First-principles data

Within r²SCAN, tetragonal ScHfCu (I4mm) is found to have a net magnetization of 0.2 Bohr magnetons per atom.

Within BEEF-vdW, tetragonal Ti2Cu4Ni2B (I4/mmm) (in the Ti2Rh4Ni2B lattice) is found to have a net magnetization of 0.3 Bohr magnetons per atom.

Within r²SCAN, Lu17Ga18ZrO53N (P3m1) is found to have a net magnetization of 0.0 Bohr magnetons per atom.

Within r2SCAN+U+rVV10, tetragonal Fr3MnBr5 (I4/mcm) is found to have a net magnetization of 0.6 Bohr magnetons per atom.

orthorhombic TaMo3 (Imma) was studied in r²SCAN, where its net magnetization equals 0.0 Bohr magnetons per atom.

Within r²SCAN, EuZnAsF (P4/nmm) is found to have a net magnetization of 0.0 Bohr magnetons per atom.

rhombohedral VSb3Te8 (R-3m) was studied in HSE06+D3(BJ), where its net magnetization equals 0.1 Bohr magnetons per atom.

GaAl3N4 (Pm) was studied in r²SCAN, where its net magnetization equals 0.0 Bohr magnetons per atom.